At the r2SCAN meta-GGA level, Rb3TeO4F (P-43m, #215) shows a first-order pressure coefficient of the electronic gap of 16.8 meV/GPa, a calculated volumetric deformation potential of the energy gap of -0.46 eV, a calculated direct band gap deformation potential ∂Eg,dir/∂ln V of -0.46 eV and an incompressibility K of 27.5 GPa. According to GGA-PBEsol, Fe6PtPdNi2 intermetallic (P4mm, #99) has a calculated band-gap energy of 0.00 eV. According to r2SCAN meta-GGA, the rhodium zinc silicide Rh4Zn3Si (R-3m, #166) has a Vzz(Si) of -1.38 ×10²¹ V/m² and an electric field gradient asymmetry η at the silicon nucleus of 0.00. At the r2SCAN with HSE06 band edges level, Re in contact with InAs(110) (remark: this method failed a lab check: a barrier's change between two contacts on one III–V crystal; this method failed a lab check: a barrier's change between two nitrides or other such compounds on Si or Ge) shows a Schottky barrier to the conduction band of -0.606 eV and a Schottky barrier to the valence band of 0.855 eV. At the r2SCAN+U level, NaFeSe2O8 (C2/m, #12) shows a gravimetric heat capacity at constant volume (298 K) of 0.604 J/(g K). At the r2SCAN meta-GGA level, a (101)-oriented surface of RhPtIn4 intermetallic (P4/mmm, #123) (top layer 2 In, then RhPt) shows an electron work function of 4.10 eV. At the HSE06 hybrid DFT level, CoKIO6 (P312, #149) shows a calculated band-gap energy of 3.11 eV. According to WC, neutral selenium on the tellurium site (Se_Te) in SnPb2Se2Te (P3m1, #156) (24-atom supercell, elemental reference states) (remark: doubtful: it includes the strain energy of another functional's geometry) has an energy of formation of -0.26 eV. At the HSE06 + SOC level, holes in titanite-type TaAlCaO5 shows a thermoelectric power at 300 K and a carrier density of 1e+18 cm⁻³ of 688 μV/K, a thermoelectric power at 300 K and a carrier density of 1e+19 cm⁻³ of 490 μV/K, a thermoelectric power at 300 K and a carrier density of 1e+20 cm⁻³ of 295 μV/K and a thermoelectric power at 300 K and a carrier density of 1e+21 cm⁻³ of 122 μV/K. At the r2SCAN+U level, the calcium copper oxide CaCuO2 (Pnma, #62) shows an E_hull of 30 meV per atom and a mass density of 4.91 g cm⁻³. According to r2SCAN+rVV10 with HSE06 band edges, a selenium interstitial (Se_i) in spinel Sc2CdSe4 has a ZPL position for electron capture by a center of charge +1 of 1.15 eV, an E_rel (e⁻ capture at q = +1) of 0.24 eV, a mean energy of the phonons coupled to electron capture by a center of charge +1 of 26 meV, a S (Huang–Rhys, lower bound) for e⁻ capture at q = +1 of 9.0, a classical barrier height Eb for radiationless electron capture at defect charge +1 of 0.89 eV and a luminescence peak if a centre of charge +1 captures an electron radiatively of 0.91 eV. According to r2SCAN+U, Co3Ni3Te2O16 (Cm, #8) has a volume dependence of the magnetic moment, ∂ln m/∂ln V of 6.60 and an incompressibility K of 131 GPa. At the HSE06 hybrid DFT level, the gallium aluminum arsenide GaAl2As3 (P3m1, #156) shows a mean atomic volume of 22.9 A^3/atom. At the r2SCAN meta-GGA level, the palladium cadmium hydride Pd3CdH (Pm-3m, #221) shows a Vzz(Pd) of -3.07 ×10²¹ V/m², an electric field gradient asymmetry η at the palladium nucleus of 0.00, a Pd quadrupolar coupling magnitude of 49.0 MHz, a max. NQR freq. (Pd) of 14.7 MHz, a Vzz(Cd) of 0.00 ×10²¹ V/m² and a Vzz(H) of 0.00 ×10²¹ V/m². At the r2SCAN meta-GGA level, HfZrPdAu intermetallic (P4mm, #99) shows an electric field gradient asymmetry η at the hafnium nucleus of 0.00, a Hf quadrupolar coupling magnitude of 769 MHz, a max. NQR freq. (Hf) of 165 MHz, a Vzz(Zr) of 3.55 ×10²¹ V/m² and an electric field gradient asymmetry η at the zirconium nucleus of 0.00. At the GGA-PBEsol level, Li3Zn intermetallic (P-6m2, #187) shows a product of resistivity and electron mean free path in the ab plane of 8.571 10⁻¹⁶ Ω m² and a c-axis resistivity–mean free path product of 11.89 10⁻¹⁶ Ω m². At the r2SCAN meta-GGA level, a (101)-oriented surface of sodium beryllium phosphide NaBeP (P4/nmm, #129) (film 13.0 angstroms in thickness) shows an E_surf of 0.84 J m-2. At the HSE06 hybrid DFT level, an oxygen atom occupying a phosphorus lattice site (O_P) in InCdPS (R3m, #160) shows a (0/+1) charge transition level above the VBM of 1.49 eV and a (0/+1) charge transition level below the CBM of 0.09 eV. At the r2SCAN meta-GGA level, the francium silver scandium fluoride Fr2AgScF6 (Fm-3m, #225) shows an E_hull of 0.0 meV per atom, a mass density of 6.36 g cm⁻³ and an energy of formation including the spin-orbit interaction of -3.171 eV per atom. At the r2SCAN meta-GGA level, Al2Cu2Pd2ZrHf (P-4m2, #115) shows a Hf 5d electron count per atom (filled states) of 3.2, an occupied Hf 5d band center relative to the Fermi level of -2.78 eV, a Zr 4d electron count per atom (filled states) of 3.2, an occupied Zr 4d band center relative to the Fermi level of -2.53 eV, a Pd 4d electron count per atom (filled states) of 9.2 and an occupied Pd 4d band center relative to the Fermi level of -3.92 eV. According to r2SCAN+rVV10, C11H12N4O (C2/c, #15) has an average QTAIM atomic volume of C of 9.6 Å³, an average QTAIM atomic volume of H of 5.0 Å³, an average QTAIM atomic volume of O of 16.8 Å³ and an average QTAIM atomic volume of N of 16.1 Å³. At the r2SCAN+rVV10 level, C6H6Cl2KNO3S (P21/c, #14) shows a vertical distance between the top and bottom atoms of a layer of 15.85 Å, a basal spacing of the crystal of 15.10 Å and a minimum interlayer atom–atom distance of 2.50 Å. According to r2SCAN meta-GGA, InLaTeO6 (P312, #149) has a r²SCAN bandgap excluding SOC of 3.60 eV. According to PET-OMat-S (machine-learned potential), Ta2W2MoN5 (P3m1) has a lowest zone-center optical phonon frequency (negative if imaginary) of 58.92 cm⁻¹.